| crystal | symmetry | method | calculated minimum vertical gap between the valence and conduction bands [eV] |
|---|---|---|---|
| La3CuO6 | Cmc21, orthorhombic | r²SCAN | 0.76 |